Compound & Symmetry & Theory & Result \\
\hline
Ag2CdSnSe3Te & Cm, no. 8 & N12 & conventional cell volume 464.4 Å³; number of atoms in the cell 16; volume per atom 29.02 Å³ \\
KNbO3 & Pm-3m, no. 221 & PBEsol & conventional cell volume (5 atoms) 63.27 Å³; volume per atom 12.65 Å³ \\
Pd3Au & R-3m & N12 & conventional cell volume (hexagonal axes, 12 atoms) 185.0 Å³; volume per atom 15.42 Å³ \\
Nb3Pd2 & I4/mmm & PBEsol+SOC & conventional cell volume 161.4 Å³; number of atoms in the cell 10; volume per atom 16.14 Å³ \\
Mg5S2SeTe2 & C2/m, no. 12 & PBEsol & conventional cell volume 425.6 Å³; number of formula units Z 2 \\
TaP & P-6m2, no. 187 & PET-OMAD-S (machine-learned potential) & conventional cell volume 30.91 Å³; number of formula units Z 1 \\
B20 RuGe & - & MACE-MPA-0 (machine-learned potential) & conventional cell volume (8 atoms) 117.0 Å³ \\
La2Pd4In3Si & P-4m2, no. 115 & r²SCAN & conventional cell volume 218.4 Å³; number of formula units Z 1; volume per atom 21.84 Å³ \\
ZrTi3Se8 & C222, no. 21 & SevenNet-l3i5 (machine-learned potential) & conventional cell volume 558.3 Å³; number of formula units Z 2 \\
TiVW2 & F-43m, no. 216 & r²SCAN & conventional cell volume 244.5 Å³; number of formula units Z 4 \\
RbK2ReO4 & I-4, no. 82 & r²SCAN & conventional cell volume 309.3 Å³; number of atoms in the cell 16 \\
BaCaZnP2 & Cmc21, no. 36 & r²SCAN+rVV10 & conventional cell volume (20 atoms) 490.0 Å³ \\